{"formula": "CuBa2LiH6", "sg": "Fm-3m, cubic", "xc": "HSE06", "E_f [eV per atom]": -0.47}